DFT results

## Ni2(PO4)F (I4_1/amd), transition: Néel
r²SCAN+U fit to orders, Monte Carlo results
antiferromagnetic ordering temperature T_N by total-energy mapping: 37 K

## CsAsF4 (P2_1)
DFT-r2SCAN results
formation energy from the elements: -2.58 eV atom⁻¹

## NbO2Cl (P21/m)
DFT-r2SCAN results
clamped-ion dielectric permittivity ε(∞): 4.96

## Cr2MnCoP2 (Pmc21)
DFT-r2SCAN results
calculated density: 6.67 g/cc
cohesive energy E_c: 4.15 eV atom⁻¹

## SrBeSi (Imma)
DFT-r2SCAN results
calculated density: 3.15 g/cc
cohesive energy E_c: 3.58 eV atom⁻¹
total density of states (TDOS) at E_F: 0.324 per eV per atom

## CoFe3O6 (R32)
DFT-r2SCAN results
largest local moment: 3.77 μB

## FrCu2VS4 (Ama2)
r²SCAN+rVV10 results
calculated band-gap energy: 1.31 eV

## Y4Rh4Si7 (Cmcm)
DFT-r2SCAN results
calculated density: 6.04 g/cc
formation energy ΔE_cp relative to the most competing phases: 54 meV atom⁻¹
cohesive energy E_c: 5.74 eV atom⁻¹
total density of states (TDOS) at E_F: 0.36 per eV per atom